Within DFT (r2SCAN), V6InAl in Pm-3 is found to have an elastic constant C11 of 191 GPa, an elastic constant C12 of 80.5 GPa and an elastic constant C44 of 49.8 GPa.
Cs2PbO2 in #2 was studied in r²SCAN+rVV10, where its elastic constant C44 equals 8.2 GPa, its elastic constant C55 equals 10.7 GPa, its elastic constant C66 equals 10.1 GPa, its elastic constant C14 equals 0.4 GPa, its elastic constant C15 equals 2.0 GPa and its elastic constant C16 equals 1.3 GPa.
Ba2RhIn2 in #12 was studied in DFT (r2SCAN), where its elastic constant C46 equals -0.7 GPa.
Within DFT (r2SCAN), SrNiPdGe2 in I-4m2 is found to have an elastic constant C11 of 151 GPa, an elastic constant C12 of 40.2 GPa, an elastic constant C13 of 59.1 GPa, an elastic constant C33 of 106 GPa, an elastic constant C44 of 42.2 GPa and an elastic constant C66 of 26.6 GPa.
Within DFT (r2SCAN), type-I clathrate Si in #223 is found to have an elastic constant C11 of 145 GPa, an elastic constant C12 of 51.1 GPa and an elastic constant C44 of 52.2 GPa.
Y5AgSe4 in #12 was studied in DFT (r2SCAN), where its elastic constant C44 equals 34.7 GPa, its elastic constant C55 equals 43.4 GPa, its elastic constant C66 equals 65.8 GPa, its elastic constant C15 equals -9.1 GPa, its elastic constant C25 equals -20.1 GPa and its elastic constant C35 equals 21.4 GPa.
Within DFT (r2SCAN), Ba3Ca2Ag3 in #63 is found to have an elastic constant C44 of 7.1 GPa, an elastic constant C55 of 14.7 GPa and an elastic constant C66 of 11.7 GPa.
Within r²SCAN+rVV10, Ba2AgZn3Sb4 in #115 is found to have an elastic constant C11 of 78.8 GPa, an elastic constant C12 of 50.3 GPa, an elastic constant C13 of 34.7 GPa, an elastic constant C33 of 91.9 GPa, an elastic constant C44 of 33.0 GPa and an elastic constant C66 of 7.5 GPa.
Within r²SCAN+rVV10, Ge2SiSe6 in #15 is found to have an elastic constant C11 of 45.0 GPa, an elastic constant C12 of 23.1 GPa, an elastic constant C13 of 14.1 GPa, an elastic constant C22 of 29.6 GPa, an elastic constant C23 of 14.5 GPa and an elastic constant C33 of 36.3 GPa.
Within DFT (r2SCAN), TiRh2Al8 in #71 is found to have an elastic constant C11 of 219 GPa, an elastic constant C12 of 114 GPa, an elastic constant C13 of 101 GPa, an elastic constant C22 of 162 GPa, an elastic constant C23 of 81.9 GPa and an elastic constant C33 of 217 GPa.
ordered SnTe0.75Se0.25 in #65 was studied in r²SCAN+rVV10, where its elastic constant C44 equals 18.3 GPa, its elastic constant C55 equals 66.3 GPa and its elastic constant C66 equals 18.1 GPa.
Ag3Ga4 in #2 was studied in DFT (r2SCAN), where its elastic constant C44 equals 26.3 GPa, its elastic constant C55 equals 12.4 GPa, its elastic constant C66 equals 27.3 GPa, its elastic constant C14 equals 3.0 GPa, its elastic constant C15 equals -0.7 GPa and its elastic constant C16 equals -0.8 GPa.
Within r²SCAN+rVV10, BaSb2Te4 in #63 is found to have an elastic constant C44 of 10.3 GPa, an elastic constant C55 of 20.1 GPa and an elastic constant C66 of 34.7 GPa.
Ag2MnSiS4 in #121 was studied in DFT (r2SCAN), where its elastic constant C11 equals 79.2 GPa, its elastic constant C12 equals 57.5 GPa, its elastic constant C13 equals 55.4 GPa, its elastic constant C33 equals 85.8 GPa, its elastic constant C44 equals 19.3 GPa and its elastic constant C66 equals 25.9 GPa.
Hf3Co2RhGa3 in #189 was studied in DFT (r2SCAN), where its elastic constant C11 equals 256 GPa, its elastic constant C12 equals 106 GPa, its elastic constant C13 equals 140 GPa, its elastic constant C33 equals 169 GPa and its elastic constant C44 equals 99.7 GPa.
Within DFT (r2SCAN), Ba3Bi2O6 in #2 is found to have an elastic constant C45 of 0.2 GPa, an elastic constant C46 of -0.7 GPa and an elastic constant C56 of 4.2 GPa.
LiFe6Ge4 in R-3m was studied in DFT (r2SCAN), where its elastic constant C11 equals 250 GPa, its elastic constant C12 equals 80.6 GPa, its elastic constant C13 equals 52.0 GPa, its elastic constant C33 equals 259 GPa, its elastic constant C44 equals 44.4 GPa and its elastic constant C14 equals -8.4 GPa.
Within DFT (r2SCAN), Mg15V in P-6m2 is found to have an elastic constant C11 of 77.9 GPa, an elastic constant C12 of 28.7 GPa, an elastic constant C13 of 19.8 GPa, an elastic constant C33 of 88.2 GPa and an elastic constant C44 of 27.7 GPa.
Within DFT (r2SCAN), MgPt2Al9 in #141 is found to have an elastic constant C11 of 156 GPa, an elastic constant C12 of 73.0 GPa, an elastic constant C13 of 86.5 GPa, an elastic constant C33 of 177 GPa, an elastic constant C44 of 44.3 GPa and an elastic constant C66 of 43.0 GPa.
Within r²SCAN+U, CaMnP2O7 in #2 is found to have an elastic constant C45 of -4.4 GPa, an elastic constant C46 of 7.5 GPa and an elastic constant C56 of 1.8 GPa.
K2CuAs in #63 was studied in r²SCAN+rVV10, where its elastic constant C44 equals 26.3 GPa, its elastic constant C55 equals 8.9 GPa and its elastic constant C66 equals 4.7 GPa.
Within DFT (r2SCAN), Y4Co3Zn in #25 is found to have an elastic constant C44 of 32.0 GPa, an elastic constant C55 of 31.9 GPa and an elastic constant C66 of 37.0 GPa.
Within DFT (r2SCAN), La2Ga4O9 in #55 is found to have an elastic constant C11 of 191 GPa, an elastic constant C12 of 87.3 GPa, an elastic constant C13 of 74.4 GPa, an elastic constant C22 of 174 GPa, an elastic constant C23 of 77.3 GPa and an elastic constant C33 of 230 GPa.
C13H10CdFNO5 in P-1 was studied in r²SCAN+rVV10, where its elastic constant C44 equals 7.4 GPa, its elastic constant C55 equals 6.8 GPa, its elastic constant C66 equals 6.4 GPa, its elastic constant C14 equals -4.5 GPa, its elastic constant C15 equals -0.3 GPa and its elastic constant C16 equals -0.9 GPa.